Calculated properties

[r²SCAN] La2CoAl8 (P4/mmm): nearest neighbours (Co–Al) = 2.51 Å, nearest neighbours (Al–Al) = 2.56 Å, nearest neighbours (La–Al) = 3.06 Å
[r²SCAN] Ba2Pb intermetallic (Pnma, orthorhombic): nearest neighbours (Ba–Pb) = 3.51 Å
[r²SCAN] Mg2CdIO6 (R3, rhombohedral): nearest neighbours (I–O) = 1.97 Å, nearest neighbours (Mg–O) = 2.04 Å, nearest neighbours (Cd–O) = 2.23 Å
[r²SCAN] LaY2Al3 intermetallic (P4/mmm, tetragonal): nearest neighbours (Y–Al) = 3.11 Å, nearest neighbours (La–Al) = 3.31 Å
[r2SCAN+rVV10] Cd2MnTe3 (cadmium manganese telluride) (P3m1, trigonal): nearest neighbours (Mn–Te) = 2.72 Å, nearest neighbours (Cd–Te) = 2.81 Å
[r2SCAN+rVV10] Rb12PuO7 (R-3): nearest neighbours (Pu–O) = 2.09 Å, nearest neighbours (Rb–O) = 2.70 Å
[r²SCAN] Ca2Mo2Si2C (C2/m, monoclinic): nearest neighbours (Mo–C) = 1.99 Å, nearest neighbours (Si–Si) = 2.51 Å, nearest neighbours (Ca–C) = 2.67 Å
[r2SCAN+rVV10] Tl2CuAuCl6 (I4/mmm): nearest neighbours (Cu–Cl) = 2.20 Å, nearest neighbours (Au–Cl) = 2.36 Å, nearest neighbours (Tl–Cl) = 3.48 Å
[r2SCAN+U] NaLa2NpO6 (sodium lanthanum neptunium oxide) (P2_1/c, monoclinic): nearest neighbours (Np–O) = 2.07 Å, nearest neighbours (Na–O) = 2.31 Å, nearest neighbours (La–O) = 2.36 Å
[r²SCAN] Pt13B2 (P-1): nearest neighbours (Pt–B) = 2.10 Å, nearest neighbours (Pt–Pt) = 2.65 Å
[r²SCAN] Ba2NiCuIn6 (R-3m): nearest neighbours (Ni–In) = 2.55 Å, nearest neighbours (Cu–In) = 2.71 Å, nearest neighbours (Ba–In) = 3.67 Å
[r²SCAN] VPd11 intermetallic (Cmmm, orthorhombic): nearest neighbours (Pd–Pd) = 2.67 Å, nearest neighbours (V–Pd) = 2.70 Å
[r2SCAN+U] LiV6O13 (lithium vanadium oxide) (C2/m, monoclinic): nearest neighbours (V–O) = 1.63 Å, nearest neighbours (Li–O) = 1.95 Å
[r²SCAN] Ba6PtAg2 (P21/c): nearest neighbours (Ba–Pt) = 3.08 Å, nearest neighbours (Ba–Ag) = 3.43 Å
[r²SCAN] Pb(SH)2 (Pm): nearest neighbours (H–S) = 1.35 Å, nearest neighbours (Pb–S) = 2.64 Å
[r2SCAN+rVV10] Rb2ThTe3 (C2/m): nearest neighbours (Th–Te) = 3.16 Å, nearest neighbours (Rb–Te) = 3.48 Å
[r²SCAN] Ti3PtC (titanium platinum carbide) (R-3c, rhombohedral): nearest neighbours (Ti–C) = 2.11 Å, nearest neighbours (Ti–Pt) = 2.54 Å
[r2SCAN+U] Zn7Mo6O24 (zinc molybdenum oxide) (P-1, triclinic): nearest neighbours (Mo–O) = 1.74 Å, nearest neighbours (Zn–O) = 1.90 Å
[r2SCAN+rVV10] BaCd2P2 (P-3m1): nearest neighbours (Cd–P) = 2.66 Å, nearest neighbours (Ba–P) = 3.24 Å
[r²SCAN] Cu5Au intermetallic (P-62m, hexagonal): nearest neighbours (Cu–Cu) = 2.56 Å, nearest neighbours (Cu–Au) = 2.61 Å
[r2SCAN+U] NaLiUCl6 (sodium lithium uranium chloride) (P-31c, trigonal): nearest neighbours (Li–Cl) = 2.59 Å, nearest neighbours (U–Cl) = 2.64 Å, nearest neighbours (Na–Cl) = 2.84 Å
[r²SCAN] Ba3Ga2ZrO8 (barium gallium zirconium oxide) (P-3m1, trigonal): nearest neighbours (Ga–O) = 1.77 Å, nearest neighbours (Zr–O) = 2.09 Å, nearest neighbours (Ba–O) = 2.40 Å
[r2SCAN+rVV10] ordered Mg0.5Hg0.5Se (C2/m, monoclinic): nearest neighbours (Hg–Se) = 2.47 Å, nearest neighbours (Mg–Se) = 2.70 Å
[r²SCAN] ScCuSi2 (Cmcm): nearest neighbours (Si–Si) = 2.26 Å, nearest neighbours (Cu–Si) = 2.32 Å, nearest neighbours (Sc–Si) = 2.92 Å